| Crystal | Symmetry | System | Functional | Remark | Result |
|---|---|---|---|---|---|
| C10H16B2N2O2 | C2/c | - | r2SCAN+rVV10 | - | modulus of the oxygen nuclear quadrupole coupling e²Qq/h 8.88 MHz; highest ν_NQR(O) 2.66 MHz; nitrogen electric field gradient (Vzz) -7.17 ×10²¹ V/m²; EFG asymmetry parameter η at the N site 0.69; modulus of the nitrogen nuclear quadrupole coupling e²Qq/h 3.54 MHz; highest ν_NQR(N) 3.27 MHz |
| SrLaC4 | I41/amd | - | r2SCAN | - | minimum principal-axis plasma energy ħω_p,min 2.96 eV; intermediate principal plasma energy normalized to the largest 1; flat-surface absorptance averaged over the solar spectrum 49 %; luminous transmittance in daylight (10 nm film) 94 %; plasmonic quality factor −ε1/ε2 at 633 nm 1.13; reflectance at 633 nm 32 % |
| AsScSeTe2 | R-3m | - | rVV10 | without LO-TO splitting | maximum zone-center phonon frequency (no LO-TO splitting) 235 cm-1 |
| ZrNbW2N4(11-20) surface | P-6m2 | d_slab = 7.3 Å | rMS-RPBEl | - | work function 3.78 eV |